{"compound": "Ga₃Al₄P₆Sb", "space_group": "No. 160", "method": "r²SCAN+rVV10", "unit-cell volume (hexagonal axes) [Å³]": 898.0, "number of atoms in the cell": 42}
{"compound": "CdSbI", "space_group": "No. 11", "method": "r²SCAN+D3(BJ)", "volume of the conventional unit cell [Å³]": 231.1, "number of atoms in the cell": 6}
{"compound": "Si", "space_group": "No. 55", "method": "DFT (r2SCAN)", "conventional cell volume [Å³]": 334.9, "number of atoms in the cell": 16}
{"compound": "CsPbI₃", "space_group": "No. 63", "method": "DFT (PBEsol)", "volume of the conventional unit cell [Å³]": 886.4, "number of formula units Z": 4}
{"compound": "La₂CdMnO₆", "space_group": "No. 148", "method": "PBE+U", "cell volume (hexagonal axes) [Å³]": 402.6, "number of formula units Z": 3}
{"compound": "SrIn2TiF8", "space_group": "P2/m", "method": "r²SCAN+U+rVV10", "unit-cell volume [Å³]": 201.8, "number of formula units Z": 1}
{"compound": "KMnBr3", "space_group": "I4/mcm", "method": "r²SCAN+U+rVV10", "conventional cell volume (20 atoms) [Å³]": 580.6, "volume per atom [Å³]": 29.03}
{"compound": "FeI₂", "space_group": "No. 164", "method": "rev-vdW-DF2", "unit cell volume (3 atoms) [Å³]": 89.95, "volume per atom [Å³]": 29.98}
{"compound": "SrSi2", "space_group": "P-3m1", "method": "DFT (PBEsol)", "unit cell volume [Å³]": 68.22, "number of atoms in the cell": 3}
{"compound": "In₂SeS", "space_group": "No. 8", "method": "PET-OMat-S+D3(BJ) (machine-learned potential)", "remark": "doubtful: it relaxed to a cell whose proportions differ from the given one's by over 8%", "unit-cell volume [Å³]": 193.0, "number of atoms in the cell": 8}
{"compound": "LuYOsCu", "space_group": "No. 216", "method": "DFT (PBEsol)", "unit-cell volume [Å³]": 300.0, "number of atoms in the cell": 16}
{"compound": "Al2GaN3", "space_group": "I4/mmm", "method": "DFT (PBEsol)", "unit cell volume (12 atoms) [Å³]": 104.3}
{"compound": "MgGa₂SnN₄", "space_group": "No. 121", "method": "PET-OMAD-S (machine-learned potential)", "unit-cell volume (16 atoms) [Å³]": 201.5}
{"compound": "MgZnHg₂SeTe₃", "space_group": "No. 25", "method": "DFT (PBEsol)", "cell volume [Å³]": 247.0, "number of formula units Z": 1}
{"compound": "TcO₃", "space_group": "No. 221", "method": "DFT (r2SCAN)", "unit cell volume [Å³]": 51.96, "number of formula units Z": 1}
{"compound": "MgAg₂ZrSe₄", "space_group": "No. 82", "method": "DFT (r2SCAN)", "cell volume V (16 atoms) [Å³]": 439.1}